When tetragonal YSb2O4Cl [P4/mmm, no. 123] is calculated with DFT (PBEsol), the lowest q = 0 optical phonon frequency ν_opt (minus sign if imaginary) is 70.73 cm⁻¹.

We ran r2SCAN meta-GGA on monoclinic Ca4H6BrCl [C2/m, no. 12] (under biaxial strain of +1.5% in the (010) plane, other dimensions fixed) and found that its lowest q = 0 optical phonon frequency ν_opt (minus sign if imaginary) is 91.97 cm⁻¹, its mean clamped-ion dielectric constant is 4.207 and its zero-frequency electronic refractive index (directional average) is 2.051.

We ran DFT (PBEsol) on monoclinic Sc6AlGaSi4 [C2/m, no. 12] (under biaxial strain of +1.6% in the (001) plane, other dimensions fixed) and found that its lowest q = 0 optical phonon frequency ν_opt (minus sign if imaginary) is 92.39 cm⁻¹.

We ran DFT (PBEsol) on hafnon (HfSiO4) (20 GPa) and found that its lowest q = 0 optical phonon frequency ν_opt (minus sign if imaginary) is -27.49 cm⁻¹.